DFT results

When a dilute B solute on Si's site in tetragonal Mo5Si3 (I4/mcm) is calculated with r2SCAN, the E<sub>sol</sub> at the solubility limit is 0.73 eV and the solute relaxation volume is -6.3 Å³ per solute atom.

We ran r2SCAN on V<sub>3</sub>Mn<sub>2</sub>Al<sub>3</sub> (Immm) and found that its bare conduction-electron plasma energy E<sub>p</sub> is 3.46 eV, its lowest principal unscreened plasma frequency is 2.04 eV, its lowest plasmon energy is 17.81 eV, its solar absorptivity of the opaque material is 46 %, its T<sub>vis</sub> of a 10 nm film is 21 % and its spectral extent of optical hyperbolicity is 0.00 eV.

We ran r2SCAN on Sr-åkermanite (Sr2MgSi2O7) (P-421m) and found that its average frequency weighted by the Sr partial VDOS is 133 cm-1, its average frequency weighted by the Mg partial VDOS is 369 cm-1, its average frequency weighted by the Si partial VDOS is 592 cm-1 and its average frequency weighted by the O partial VDOS is 479 cm-1.

When YMg<sub>5</sub>Ni<sub>2</sub> (Immm) is calculated with r2SCAN, the bare conduction-electron plasma energy E<sub>p</sub> is 5.06 eV, the lowest principal unscreened plasma frequency is 4.75 eV, the lowest plasmon energy is 11.94 eV, the −ε′/ε″ (633 nm) is 0.48, the solar absorptivity of the opaque material is 28 % and the T<sub>vis</sub> of a 10 nm film is 24 %.

We ran r2SCAN+rVV10 on a-B<sub>42</sub>H<sub>23</sub>Si<sub>23</sub>N<sub>12</sub> (1.703 g/cm3) (remark: a learned potential made the glass) and found that its pressure (p) is -1.5 GPa.

When YScCo2Al (Imm2) is calculated with r2SCAN, the compression modulus is 94 GPa.

We ran r2SCAN+rVV10 on the 121Sb Mössbauer spectrum of K<sub>8</sub>Sb<sub>2</sub>Te (Immm) and found that its δ<sub>IS</sub> (Sb, rel. to InSb) is 1.14 mm/s, its Sb Mössbauer quadrupole coupling constant e²qQ is 2.43 mm/s, its electric field gradient V<sub>zz</sub> at Sb is -5.55 ×10²¹ V/m² and its Sb-site field-gradient asymmetry parameter is 0.11.

We ran r2SCAN on Nb<sub>4</sub>Co<sub>2</sub>C (Fd-3m) and found that its average QTAIM charge of Nb is 0.94 e, its average QTAIM charge of Co is -0.91 e and its average QTAIM charge of C is -1.95 e.

When TiAl<sub>2</sub>Si (I4/mmm) is calculated with r2SCAN, the V/N is 15 A^3/atom.

When Y<sub>2</sub>AgSi<sub>2</sub> (P4/mbm) is calculated with r2SCAN, the Im ε<sub>inter</sub> at ħω = 0.5 eV is 31, the Im ε<sub>inter</sub> at ħω = 0.75 eV is 27, the Im ε<sub>inter</sub> at ħω = 1 eV is 22, the Im ε<sub>inter</sub> at ħω = 1.25 eV is 18, the Im ε<sub>inter</sub> at ħω = 1.5 eV is 14 and the Im ε<sub>inter</sub> at ħω = 2 eV is 14.

When La<sub>2</sub>Cu<sub>2</sub>Al<sub>5</sub>Ga (Amm2) is calculated with HSE06, the compression modulus is 84 GPa.

When the 99Ru Mössbauer spectrum of ScRuIrIn (Pmmm) is calculated with r2SCAN, the δ(Ru) relative to metallic Ru is -0.54 mm/s, the Ru Mössbauer quadrupole coupling constant e²qQ is 0.25 mm/s, the electric field gradient V<sub>zz</sub> at Ru is 3.21 ×10²¹ V/m² and the Ru-site field-gradient asymmetry parameter is 0.46.

We ran HSE06 on Zr<sub>Ga</sub> in GaSb-I (substituted fraction x = 1/16) and found that its calculated widest gap in the density of states around E<sub>F</sub> is 0.862 eV and its calculated E<sub>gap</sub> (HOMO-LUMO) is 0.000 eV. In the lab, undoped GaSb (ZnS type, F-43m) shows a band gap of 0.7 eV (298 K).

When V<sub>O</sub><sup>0</sup> in CuGeO<sub>3</sub> (R-3) (18f (0.07, 0.18, 0.4), under oxygen-rich growth conditions) is calculated with r2SCAN, the formation energy before relaxation is 4.13 eV and the total magnetic moment change ΔM is 0.0 μ_B.

We ran r2SCAN on PtSi on top of AlP(110) and found that its specific interface energy γ<sub>i</sub> is 0.786 J/m2.

We ran r2SCAN+rVV10 on SrAcAgS<sub>3</sub> (Cmcm) and found that its 4d orbital population per Ag atom (occupied states) is 9.8, its mean energy of the filled silver 4d states measured from the valence band edge is -3.57 eV, its 6d orbital population per Ac atom (occupied states) is 1.9, its 5f orbital population per Ac atom (occupied states) is 0.5, its mean energy of the filled actinium 5f states measured from the valence band edge is -2.43 eV and its 3p orbital population per S atom (occupied states) is 4.9.

When NbW<sub>3</sub>Te<sub>6</sub>Se<sub>2</sub> (Pmm2) is calculated with r2SCAN+rVV10, the elastic constant C<sub>44</sub> is 16.0 GPa, the elastic constant C<sub>55</sub> is 55.7 GPa and the elastic constant C<sub>66</sub> is 17.0 GPa.

When Ba<sub>3</sub>Zn<sub>2</sub>As<sub>4</sub> (C2/m) is calculated with r2SCAN+rVV10, the elastic constant C<sub>11</sub> is 94.9 GPa, the elastic constant C<sub>12</sub> is 27.2 GPa, the elastic constant C<sub>13</sub> is 21.0 GPa, the elastic constant C<sub>22</sub> is 77.4 GPa, the elastic constant C<sub>23</sub> is 37.1 GPa and the elastic constant C<sub>33</sub> is 81.5 GPa.

When BaPt<sub>2</sub>P<sub>3</sub> (P2<sub>1</sub>/c) is calculated with r2SCAN, the one-dimensional rms displacement of Ba atoms at 0 K is 0.047 Å, the one-dimensional rms displacement of Pt atoms at 0 K is 0.031 Å and the one-dimensional rms displacement of P atoms at 0 K is 0.045 Å.

We ran r2SCAN+SOC on Pb<sub>2</sub>O<sub>3</sub> (P2<sub>1</sub>/c) (remark: The undoped crystal's own electrons and holes change the coefficient by 10 μV/K or more up to 10¹⁸ per cm³ at 900 K, and the second set's often at heavier doping and lower temperature too. Those values hang on the gap, and on giving electrons and holes the same relaxation time. r2SCAN usually makes a gap too narrow. HSE06 gives these bands a gap of 1.97 eV) and found that its σ/τ at zero doping and T = 900 K is 0.0028 ×10¹⁸ per Ω m s.

When YNbNi<sub>2</sub>Sn<sub>2</sub> (R3m) is calculated with AMSET without the carriers' screening of phonons (r2SCAN's bands fitted to HSE06's, with spin-orbit coupling), the Fröhlich scattering fraction for holes in the impurity-free crystal at 600 K is 82 %, the p-type power factor anisotropy at 600 K (AMSET, best-axis peak over worst-axis value at the same doping) is 5.2, the peak thermoelectric power factor (PF) for holes along the most favorable axis calculated with AMSET at 600 K is 69.9 μW/(cm K²), the p-type conductivity at p = 10¹⁹ cm⁻³ and 600 K (AMSET) is 39 S/cm and the hole mobility at p = 10¹⁹ cm⁻³ and 600 K (AMSET) is 24 cm²/Vs.

When AlAs0.1875P0.8125/AlAs0.5P0.5 on AlAs0.1875P0.8125(001) is calculated with HSE06+SOC, the conduction band offset (AlAs<sub>0.5</sub>P<sub>0.5</sub> relative to AlAs<sub>0.1875</sub>P<sub>0.8125</sub>) is 0.0444 eV, the valence band offset (AlAs<sub>0.1875</sub>P<sub>0.8125</sub> relative to AlAs<sub>0.5</sub>P<sub>0.5</sub>) is -0.226 eV, the calculated energy gap of AlAs<sub>0.1875</sub>P<sub>0.8125</sub> is 2.15 eV and the calculated energy gap of AlAs<sub>0.5</sub>P<sub>0.5</sub> is 1.96 eV.

We ran MACE-MPA-0 (machine-learned potential) on ordered BaSi<sub>0.5</sub>Ge<sub>0.5</sub> (Amm2) and found that its formation energy from the elements is -0.5 eV atom⁻¹.

We ran r2SCAN on CaB<sub>2</sub>S<sub>4</sub> (Cccm) and found that its average frequency weighted by the Ca partial VDOS is 157 cm-1, its average frequency weighted by the B partial VDOS is 603 cm-1 and its average frequency weighted by the S partial VDOS is 283 cm-1.

When PbMnIn<sub>2</sub>Br<sub>6</sub> (P2<sub>1</sub>/c) is calculated with r2SCAN+U+rVV10, the electric field gradient V<sub>zz</sub> at In is 1.47 ×10²¹ V/m², the In-site field-gradient asymmetry parameter is 0.97, the magnitude of the In quadrupole coupling constant is 27.4 MHz and the highest In NQR frequency is 4.21 MHz.

When TaPd2 (Immm) is calculated with r2SCAN, the elastic shear modulus is 77.9 GPa, the elastic modulus is 210 GPa, the Poisson's ratio σ is 0.34, the density is 14 g/cc, the bulk modulus of elasticity is 223 GPa and the universal anisotropy is 1.7.

We ran r2SCAN on SrY<sub>2</sub>Rh<sub>9</sub> (R-3m) and found that its product of resistivity and electron mean free path along the least favourable axis is 14.5 ×10⁻¹⁶ Ω m².

We ran r2SCAN+U+rVV10 on Bi<sub>2</sub>W<sub>3</sub>O<sub>12</sub> (P6<sub>3</sub>) and found that its elastic shear modulus is 32 GPa and its elastic modulus is 83 GPa.

We ran r2SCAN on Nb<sub>2</sub>Ni<sub>2</sub>In (P4<sub>2</sub>/mnm) and found that its color coordinate L* is 80, its a* (CIELAB colour) is 1, its color parameter b* is 2 and its CIELAB chroma C* is 2.

When Se<sub>As</sub> in Ba<sub>3</sub>As<sub>2</sub>P<sub>4</sub>O<sub>16</sub> (C2/c) (optimal growth conditions for forming the defect) is calculated with r2SCAN with HSE06 band edges (remark: further charges may be stable), the formation energy with the Fermi level at midgap is 1.15 eV.

When Y<sub>8</sub>AsP<sub>4</sub>S<sub>3</sub> (R-3m) is calculated with r2SCAN, the Im ε<sub>inter</sub> at ħω = 0.5 eV is 2.6, the Im ε<sub>inter</sub> at ħω = 0.75 eV is 0.87, the Im ε<sub>inter</sub> at ħω = 1 eV is 0.66, the Im ε<sub>inter</sub> at ħω = 1.25 eV is 0.64, the Im ε<sub>inter</sub> at ħω = 1.5 eV is 0.56 and the Im ε<sub>inter</sub> at ħω = 2 eV is 2.0.

We ran r2SCAN on Pd<sub>7</sub>InP<sub>2</sub> (I4/mmm) and found that its 4d orbital population per Pd atom (occupied states) is 9.2, its occupied Pd 4d band centre relative to E<sub>F</sub> is -3.43 eV, its 5s orbital population per In atom (occupied states) is 1.2, its occupied In 5s band centre relative to E<sub>F</sub> is -6.19 eV, its 5p orbital population per In atom (occupied states) is 2.0 and its occupied In 5p band centre relative to E<sub>F</sub> is -3.77 eV.